According to DFT (r2SCAN), TaNb12In3 [Pmmm] has an In 5p orbital occupancy per atom of 2.3 and an occupied In 5p band center relative to the Fermi level of -2.52 eV. According to r2SCAN + SOC, n-type carriers in wurtz-stannite copper zinc silicon sulfide has a max. power factor/τ (T = 300 K) of 12 ×10¹⁰ W/(m K² s), a max. power factor/τ (T = 600 K) of 34 ×10¹⁰ W/(m K² s) and a max. power factor/τ (T = 900 K) of 58 ×10¹⁰ W/(m K² s). At the DFT (r2SCAN) level, ilmenite-type lithium metaarsenate shows a closest As–O contact distance of 1.82 Å and a closest Li–O contact distance of 1.99 Å. At the DFT (r2SCAN) level, the Yb–ZnSe(110) interface shows an interface energy E_int of -4.55 J m⁻². At the DFT (r2SCAN) level, dicalcium silicate [C2] shows a density of states effective mass for electrons of 0.49 m0, an effective conduction band density of states (300 K) of 8.7e+18 cm^-3, a spacing of the two lowest CBs of 0.87 eV, a hole effective mass of 8.1 m0, a mdh* of 14 m0 and a valence-band effective DOS at 300 K of 1.3e+21 cm^-3. According to DFT (r2SCAN), the X1-lanthanum oxyorthosilicate(1 0 -1) surface (top layer O, then 2 O, from the bulk band edges) has a surface EA of 1.11 eV. According to hybrid DFT (HSE06), In3Ga2P3As2 [Imm2] (+2% biaxial strain in the (001) plane) has a lowest ω_opt(Γ) (< 0 if imaginary) of 54.58 cm-1. According to r2SCAN+rVV10, LaYC [P3m1] has a Fermi-level DOS projected onto La 5d orbitals (per eV per La atom) of 0.75, a Fermi-level DOS projected onto La 4f orbitals (per eV per La atom) of 0.076, a Fermi-level DOS projected onto Y 4d orbitals (per eV per Y atom) of 0.79 and a Fermi-level DOS projected onto C 2p orbitals (per eV per C atom) of 0.13. At the DFT (r2SCAN) level, Fe0.66Co0.11Mo0.1B0.13 glass (remark: a learned potential made the glass; this method failed its lab check) shows a κ_lat at T = 300 K of 0.91 W/m·K. At the hybrid DFT (HSE06) level, Ag16Hg8PtGe7O32 [P1] shows a calculated E_gap of 1.21 eV. At the r2SCAN+D3(BJ) level, InGaO3 [Cmc21] (+2% biaxial strain in the (010) plane) shows a harmonic mean of the directional hole effective masses of 1.498 m0, an energy difference ΔE with respect to the unstrained lattice of 7.510 meV/atom and an average in-plane stress (tensile positive) of 5.036 GPa. According to DFT (r2SCAN), CeZnAsN [R-3m] has a mean Bader atomic volume of cerium of 18.1 Å³, a mean Bader atomic volume of zinc of 14.1 Å³, a mean Bader atomic volume of arsenic of 25.7 Å³ and a mean Bader atomic volume of nitrogen of 14.9 Å³.